Within GGA-PBE, Lu1 Pb1 Pd1 [P-62m] is found to have a D$_{calc}$ of 12.09 g/cm3, a decomposition energy ΔE$_d$ (compound minus competing phases) of 14 meV atom⁻¹, an atomisation energy per atom of 4.26 eV per atom and a D(E$_F$) of 0.35 per eV per atom. spinel zinc gallate [Fd-3m] was studied in GGA-PBEsol, where its volume equals 10.4 Å³ per atom. Co4 Ni3 Si4 V1 [Pm] was studied in PW91, where its density of states within about 0.4 eV of the Fermi energy equals 0.819 states/eV per atom. Within r2SCAN+rVV10, Mg1 Mn1 S2 [Pnnm] is found to have a D$_{calc}$ of 3.43 g/cm3, a decomposition energy ΔE$_d$ (compound minus competing phases) of 37 meV atom⁻¹ and an atomisation energy per atom of 4.22 eV per atom.